Computed values

CuTa2O6 [P42/mnm], (110) surface, ending in 3 O over Cu2Ta4O6 by r²SCAN -> surface energy γ 0.98 J/m2
MnNi₂Zn [Fm3̄m], (110) facet, 8.0 Å thick by HISS (remark: doubtful: it includes the strain energy of another functional's geometry) -> surface energy γ 1.63 J/m2
RuTa₁₁ [Immm], (011) facet, terminated by a half layer of Ru, with Ta beneath by r²SCAN -> surface energy γ 2.95 J/m2
FeRh2Sn [I4/mmm], (100) surface, 8.2 Å film by SevenNet-0 (machine-learned potential) -> surface energy γ 1.43 J/m2
Cu2GeSe3 [Cc], (110) surface by r²SCAN -> surface energy γ 0.38 J/m2
InLa₂Te [Fm3̄m], (211) facet by r²SCAN -> surface energy γ 0.48 J/m2
BaAg3ZnTa3O12 [R-3], (10-11) surface by r²SCAN -> surface energy γ 0.89 J/m2
Dy₂Rh₃Si [R3̄m], (101̄1) facet by r²SCAN -> surface energy γ 1.71 J/m2
Hf₅PtZn₄ [P4/mmm], (101) facet, 9.7 Å thick by LDA (remark: doubtful: it includes the strain energy of another functional's geometry) -> surface energy γ 2.29 J/m2
Ni₄ScSi [Cmmm], (111) facet, spin polarisation off by r²SCAN -> surface energy γ 2.28 J/m2
Mn [Pm3̄n], (111) facet, 6.6 Å thick by SevenNet-l3i5 (machine-learned potential) -> surface energy γ 2.93 J/m2
BiZnO3 [R3], (01-12) surface by r²SCAN -> surface energy γ 0.52 J/m2